DFT results

SmNi2Si3 (P6/mmm) / GGA-PBE (remark: another spin order may be lower) / net magnetic moment 5.67 μB per formula unit
Fe<sub>5</sub>CoPd<sub>2</sub>Pt<sub>2</sub> (Pmm2, orthorhombic) / GGA-PBEsol (remark: another spin order may be lower) / magnetic moment 17.09 μB/formula unit